Computed values

r2SCAN meta-GGA gives IrRu₃Zr₂ [R3̄m] a volume of the unit cell (hexagonal axes) of 297.1 Å³ and a number of formula units Z of 3.
DFT (PBE) predicts that hexagonal B₂Hf has a volume of the unit cell of 29.87 Å³ and a number of atoms in the cell of 3.
r2SCAN meta-GGA predicts that Ba₃Lu₂O₆ [Pmmn] has a cell volume (44 atoms) of 792.4 Å³.
r2SCAN meta-GGA predicts that Ca₂CdO₃ [Immm] has a conventional cell volume of 171.9 Å³, a number of atoms in the cell of 12 and a volume per atom of 14.33 Å³.
DFT (PBEsol) predicts that C₄Nb₃W [Pm3̄m] has a unit cell volume (8 atoms) of 86.32 Å³.
r2SCAN meta-GGA predicts that Al₃InO₈Zn₂ [R3̄m] has a cell volume V (hexagonal axes) of 429.3 Å³ and a number of formula units Z of 3.
MACE-MPA-0 (machine-learned potential) predicts that HfTi2Ag2NiAl3 [Amm2] has a unit cell volume (18 atoms) of 295.6 Å³.
r2SCAN meta-GGA predicts that In₃₂RhS₃₁ [P1] has a volume of the unit cell (Z = 1) of 1572 Å³.
HSE06 hybrid DFT gives CuTe₄Y₅ [I4/m] a unit-cell volume of 563.0 Å³ and a number of atoms in the cell of 20.
WC predicts that Ga₂NP [Pmn2₁] has a volume of the unit cell of 125.6 Å³, a number of atoms in the cell of 8 and a volume per atom of 15.70 Å³.
PBE+U predicts that MnO₆Si₂Sr [C2/c] has a unit cell volume (40 atoms) of 501.6 Å³.
PBE+U gives CoO₁₂Sn₃Sr₅ [Cm] a unit-cell volume (Z = 2) of 621.2 Å³ and a volume per atom of 14.79 Å³.
DFT (PBEsol) predicts that Au₂Bi₂Sn [P2₁/m] has a conventional cell volume of 260.0 Å³ and a number of formula units Z of 2.
HSE06 hybrid DFT gives As₃La₆PSe₂ [C2/m] a volume of the unit cell (24 atoms) of 688.9 Å³.
DFT (PBEsol) gives Ga₅InN₆ [R3] a volume of the unit cell (hexagonal axes, Z = 3) of 431.4 Å³.
SevenNet-0 (machine-learned potential) gives RhNi [P-6m2] a unit cell volume (Z = 1) of 25.43 Å³.
r²SCANh gives CdSnZn2Te4 [I-4] a cell volume V (16 atoms) of 543.4 Å³ and a volume per atom of 33.96 Å³.
DFT (PBE) gives AuSbSn2O6 [Pmm2] a cell volume V (Z = 1) of 139.6 Å³.
r²SCAN+U gives Cs₂O₄Pu [I4/mmm] a unit cell volume (Z = 2) of 286.9 Å³ and a volume per atom of 20.49 Å³.
DFT-LDA predicts that B₄NbTa₂ [Immm] has a cell volume of 141.9 Å³ and a number of formula units Z of 2.
r2SCAN meta-GGA predicts that MoSn2 [P6222] has a unit-cell volume (9 atoms) of 175.2 Å³.
r2SCAN meta-GGA gives Cu₃Se₄Zr [P4̄3m] a volume of the unit cell of 185.7 Å³, a number of formula units Z of 1 and a volume per atom of 23.21 Å³.
r2SCAN meta-GGA gives gamma-CuTi [P4/nmm] a volume of the conventional unit cell of 56.41 Å³, a number of formula units Z of 2 and a volume per atom of 14.10 Å³.
DFT (PBEsol) gives LuCuGe [P63mc] a unit cell volume of 103.2 Å³ and a number of atoms in the cell of 6.
SevenNet-l3i5 (machine-learned potential) predicts that CdMg₄S₆Zn [P2/m] has a cell volume V (12 atoms) of 219.4 Å³.
MEAM (force field) predicts that MnNi₄ [R3̄m] has a conventional cell volume (hexagonal axes) of 168.5 Å³ and a number of formula units Z of 3.
r²SCAN+SOC predicts that Nb₁₁Os [Immm] has a volume of the unit cell of 421.5 Å³ and a number of formula units Z of 2.
revTPSS gives Bi₂O₆Sr [P3̄1m] a unit cell volume (9 atoms) of 147.2 Å³ and a volume per atom of 16.35 Å³.
r2SCAN meta-GGA predicts that N₃NbTi [R3̄] has a volume of the conventional unit cell (hexagonal axes, Z = 6) of 331.5 Å³.
r²SCAN+rVV10 predicts that LaF [P321] has a unit-cell volume (Z = 39) of 1646 Å³ and a volume per atom of 21.10 Å³.
SCAN gives IrRu [R3̄m] a cell volume (hexagonal axes, Z = 6) of 160.4 Å³.
MACE-MPA-0 (machine-learned potential) predicts that GeHfTi [P6̄2m] has a conventional cell volume of 158.1 Å³, a number of atoms in the cell of 9 and a volume per atom of 17.57 Å³.